Calculated properties

Within r2SCAN+rVV10, trigonal RbCdInBr₆ (P312) is found to have a valence-band separation Ev1 − Ev2 of 0.00 eV. Within r2SCAN, monoclinic RaGaH₅ (P2₁) is found to have a valence-band separation Ev1 − Ev2 of 0.40 eV. Within r2SCAN, KLi2Bi3S6 (C2/m) is found to have a valence-band separation Ev1 − Ev2 of 0.27 eV. Ca3P2 (P-3m1) was studied in r2SCAN+rVV10, where its valence-band separation Ev1 − Ev2 equals 0.73 eV. trigonal ErYCu₂O₄ (P3̄m1) was studied in r2SCAN, where its valence-band separation Ev1 − Ev2 equals 0.00 eV. Within r2SCAN+rVV10, monoclinic C₅H₆O₄S₃ (C2/c) is found to have a valence-band separation Ev1 − Ev2 of 0.36 eV. Within r2SCAN+rVV10, orthorhombic Cs₂Pd₃Te₄ (Fmmm) is found to have a valence-band separation Ev1 − Ev2 of 0.48 eV. triclinic C₁₀H₁₁NO₄ (P1̄) was studied in r2SCAN+rVV10, where its valence-band separation Ev1 − Ev2 equals 0.00 eV. Within r2SCAN+rVV10, triclinic C₇H₉NO₂ (P1̄) is found to have a valence-band separation Ev1 − Ev2 of 0.06 eV. rhombohedral CsBiO₃ (R3̄) was studied in r2SCAN, where its valence-band separation Ev1 − Ev2 equals 0.00 eV. Within r2SCAN+rVV10, orthorhombic C₃H₁₀CdCl₃N (Pnma) is found to have a valence-band separation Ev1 − Ev2 of 0.00 eV. Within r2SCAN, tetragonal TlBa₂Nb₃O₁₀ (P4/mmm) is found to have a valence-band separation Ev1 − Ev2 of 0.00 eV.